DFT results

When SnGeC (Cmmm) is calculated with DFT (r2SCAN), the crystallographic density Dx is 4.92 g/cc, the energy of cohesion is 4.82 eV per atom and the DOS at the Fermi level is 0.014 per eV per atom.